r2SCAN gives BaHISe [#36] a unit cell volume of 573.7 Å³, a number of formula units Z of 4 and a volume per atom of 35.86 Å³.

PBEsol gives Cu₂NiPt [#123] a unit cell volume (4 atoms) of 48.34 Å³.

r2SCAN+U predicts that rubidium ferrite (RbFeO₂) [#136] has a unit cell volume of 1055 Å³, a number of formula units Z of 12 and a volume per atom of 21.98 Å³.

r2SCAN-L gives AlMg₂Si [#38] a unit cell volume of 156.1 Å³, a number of formula units Z of 2 and a volume per atom of 19.51 Å³.

MACE-MPA-0 (machine-learned potential) predicts that ScInN2 [C2/m] has a unit cell volume of 292.5 Å³ and a number of formula units Z of 6.

PET-OMat-S (machine-learned potential) predicts that GeAs2S2Te2 [Imm2] has a unit cell volume of 357.1 Å³, a number of atoms in the cell of 14 and a volume per atom of 25.51 Å³.

r2SCAN gives RbAgI2 [I-4m2] a unit cell volume of 315.2 Å³ and a number of atoms in the cell of 8.

r2SCAN+rVV10 gives CsCuTeS3 [P213] a unit cell volume (Z = 4) of 747.4 Å³.

PBEsol predicts that half-Heusler TiIrAs [F-43m] has a unit cell volume of 202.6 Å³, a number of atoms in the cell of 12 and a volume per atom of 16.88 Å³.

PBE0 predicts that lithium metasilicate (Li₂SiO₃) [#36] has a unit cell volume of 235.2 Å³ and a number of atoms in the cell of 24.

r2SCAN predicts that SrLaN2 [C2/m] has a unit cell volume of 317.8 Å³, a number of formula units Z of 4 and a volume per atom of 19.86 Å³.

PET-OMat-S (machine-learned potential) gives CoFeNi₂ [#123] a unit cell volume (4 atoms) of 44.00 Å³.